First-principles data

Within DFT-r2SCAN, TlV₂Cl₈ [P-1, no. 2] (element: Tl) is found to have a r2SCAN ω_min over optical modes at Γ and cell-doubling modes of -17 1/cm.